DFT results

formula & symmetry & method & remark & calculated onset energy in excess of the band gap E$_{g}$ [eV] & photon energy at which the direct absorption coefficient reaches 10 μm⁻¹ [eV] & direct optical absorption coefficient α at λ = 589 nm [per μm] & theoretical maximum power conversion efficiency of a 0.5 μm thick solar cell from direct absorption [%] \\
\hline
rhombohedral FeS$_{2}$O$_{8}$ & R3 & r²SCAN+U shifted to the HSE06 gap & - & 0.01 & 0.79 & 0.59 & 21.7 \\
monoclinic FeSeS & P2$_{1}$/c & r²SCAN shifted to the HSE06 gap & - & 0.50 & 2.50 & 0.00 & 11.1 \\
tetragonal CdHg$_{2}$MgTe$_{4}$ & I$\bar{4}$2m & r²SCAN+rVV10 shifted to the HSE06 gap & - & 0.04 & 2.27 & 7.3 & 31.3 \\
monoclinic CdAgBaCl$_{6}$ & C2 & r²SCAN+rVV10 shifted to the HSE06 gap & - & 0.11 & 2.58 & 1.5 & 18.8 \\
tetragonal Bi$_{2}$Sr$_{2}$RbCs & P4mm & r²SCAN shifted to the HSE06 gap + spin-orbit coupling & - & 0.41 & 1.95 & 14 & 20.8 \\
orthorhombic AgNdBaTe$_{2}$Se & Cmcm & r²SCAN+rVV10 shifted to the HSE06 gap & 4f levels left out & 0.49 & 3.05 & 2.7 & 16.4 \\
orthorhombic Fe$_{2}$FrSe$_{3}$ & Cmcm & r²SCAN+rVV10 shifted to the HSE06 gap & - & 0.13 & 2.39 & 0.00 & 15.4 \\
tetragonal AmAl$_{2}$Te$_{4}$ & P4/nbm & r²SCAN+rVV10 shifted to the HSE06 gap & - & 0.54 & 3.73 & 6.8 & 19.1 \\
RbKNbF6 & P-31c & r²SCAN shifted to the HSE06 gap & - & 4.40 & 8.21 & 0.00 & 0.4 \\
tetragonal Ni$_{2}$WC$_{8}$N$_{8}$ & I4/mcm & r²SCAN shifted to the HSE06 gap & - & 0.20 & 4.14 & 0.00 & 6.5 \\
triclinic HgPF$_{6}$I & P1 & r²SCAN+rVV10 shifted to the HSE06 gap & - & 0.60 & 3.49 & 0.00 & 1.9 \\
ordered Rb0.75Li0.25Si & #62 & r²SCAN shifted to the HSE06 gap & - & 0.18 & 2.37 & 0.58 & 19.5 \\
monoclinic ThAg$_{2}$Br$_{8}$ & C2/m & r²SCAN+rVV10 shifted to the HSE06 gap & - & 0.00 & 2.97 & 0.00 & 8.4 \\
monoclinic PbS$_{3}$ & P2$_{1}$/m & r²SCAN shifted to the HSE06 gap + spin-orbit coupling & - & 0.11 & 1.46 & 29 & 17.8 \\
hexagonal Mo$_{2}$Se$_{3}$S & P$\bar{6}$m2 & r²SCAN+rVV10 shifted to the HSE06 gap & - & 0.98 & 1.97 & 13 & 9.1 \\
Ca2NiSbO6 & P-1 & r²SCAN+U shifted to the HSE06 gap & - & 0.27 & 2.31 & 8.4 & 20.0 \\